WC gives barium carbonate (R3m) (+1% equibiaxial strain in (0001)) a calculated smallest direct gap of 4.779 eV.